DFT results

r²SCAN gives Ge3 N4 Ra2 Sr4 (space group Ccce) a conventional cell volume (52 atoms) of 1376 Å³.
r²SCAN gives Br4 Cl4 Mg1 Na4 Zn1 (space group Immm) a cell volume V of 703.9 Å³ and a number of formula units Z of 2.